Computed values

Task: estimate the r²SCAN result for NaSb2Si2O6N in R32.
Answer: magnetic moment 0.00 μB per formula unit

Task: estimate the r²SCAN result for thorium(IV) selenide (ThSe2) in P-62m.
Answer: magnetic moment 0.00 μB per formula unit

Q: What does r²SCAN give for UGeSe in P4/nmm?
A: The magnetic moment is 0.00 μB per formula unit.

Q: What does PBEsol+SOC give for AgGdOSe in P4/nmm (remark: another spin order may be lower)?
A: The magnetic moment is 6.95 μB per formula unit.